Compound & Space group & Case & Functional & Result \\
\hline
Nd3CuSnS7 & P63 & - & r2SCAN & principal component of the electric field gradient at the copper site 8.58 ×10²¹ V/m²; ηQ(Cu) 0.00; Cu NQCC (absolute value) 45.7 MHz; highest Cu NQR frequency 22.8 MHz; principal component of the electric field gradient at the tin site -3.06 ×10²¹ V/m²; ηQ(Sn) 0.00 \\
R-3c AlF3(01-12) on top of P4_2/mnm SnO2(100), fit 2 & - & - & r²SCAN+rVV10 & work per unit area to separate the interface into two free surfaces 1.41 J m-2; closest atomic contact across the interface 1.93 Å; dipole-induced potential shift at the interface 2.01 eV \\
Ni2InSi & P6_3/mmc & - & r2SCAN & free-carrier plasma energy without interband screening 5.53 eV; minimum Drude plasma frequency over polarization directions 4.07 eV; energy of the lowest-lying plasmon 15.82 eV; negative of the ratio of the real to the imaginary part of the permittivity at 633 nm 0.16; fraction of incident sunlight absorbed by an opaque specimen 43 %; daylight transmission at 10 nm thickness 32 % \\
V4Fe & C2/m & - & r2SCAN & Drude plasma energy ħΩ_p 4.87 eV; r.m.s. Fermi speed 3.67 ×10⁵ m/s; ρλ 8.83 ×10⁻¹⁶ Ω m²; minimum unscreened plasma frequency 4.68 eV; maximum plasma frequency 5.22 eV; resistivity × MFP along the best axis 7.42 ×10⁻¹⁶ Ω m² \\
La3Rh2Ag2Ge4 & Immm & - & r2SCAN & reflectance at 450 nm 41 %; reflectance at 550 nm 45 %; reflectance at 633 nm 45 %; reflectance at 650 nm 46 % \\
Tl2Cr2AsS6 & C2/m & - & r2SCAN & calculated band gap Eg 0.6 eV \\
Ba3Ti2S7 & Cmmm & - & r²SCAN+rVV10 & hull distance 79 meV/atom; cohesive energy Ec 5.16 eV per atom; mass per unit volume 4.29 g/cm^3 \\
Sr2Ca2IrO6 & C2 & - & HSE06 & calculated band gap Eg 1.3 eV \\
CaBiSe2F & P4/nmm & for T = 300 K & r²SCAN+rVV10 & 50% quantile of the κL-weighted phonon frequency distribution 54 cm^-1; 90% quantile of the κL-weighted phonon frequency distribution 146 cm^-1 \\
Ba5ZrN4F2 & Amm2 & - & r2SCAN & occupation n_5p per Ba atom 5.9; band center ε_5p − E_VBM of occupied Ba states -12.76 eV; occupation n_4d per Zr atom 2.5; band center ε_4d − E_VBM of occupied Zr states -1.78 eV; occupation n_2p per N atom 4.5; band center ε_2p − E_VBM of occupied N states -1.17 eV \\
NbO(AsO4) & P4/n & for T = 600 K & r2SCAN & κL 4.5 W/m-K; phonon thermal conductivity of the isotopically pure crystal 4.5 W/m-K; lattice contribution to the thermal conductivity with 100 nm grains 3.6 W/m-K; lattice thermal diffusivity 1.5 mm²/s; volumetric specific heat at constant volume 2.95 MJ/(m³ K); heat-capacity-weighted anharmonic linewidth (% of frequency) 3.0 \\
C5H16ClN2O4PPd & P-1 & - & r²SCAN + SOC & VB spin splitting 0.00 meV; valence-band linear Rashba/Dresselhaus spin-splitting coefficient 0.00 eV Å; CB spin splitting 0.00 meV; CB spin-splitting coefficient α 0.00 eV Å \\